Simulation summary

Q: What does r²SCAN give for Cs2SnF6 (Fm-3m)?
A: The CBM effective mass is 0.67 m₀.

Q: What does r²SCAN give for sodium silver oxide (NaAgO2) (C2/c) (remark: doubtful)?
A: The CBM effective mass is 1.40 m₀.

Q: What does r2SCAN+D3(BJ) give for BaSrV2O7 (C2) (remark: doubtful)?
A: The CBM effective mass is 2.98 m₀.

Q: What does LDA give for calcium tin lead selenide (Ca3SnPb2Se6) (C2/m) (remark: doubtful: the gap is so narrow that the bands may be inverted)?
A: The CBM effective mass is 0.09 m₀.

Task: estimate the r²SCAN result for Cs3In5Ga4 intermetallic (I-4m2).
Answer: CBM effective mass 0.13 m₀

Q: What does r²SCAN give for Pb3Mg3(TeO6)(PO4)2 (P321)?
A: The CBM effective mass is 0.54 m₀.

Q: What does r²SCAN give for Ba2Ag2ZrSe4S (Cm)?
A: The CBM effective mass is 0.52 m₀.

Task: estimate the r²SCAN result for CsNb(PO4)2 (C2/m).
Answer: CBM effective mass 1.70 m₀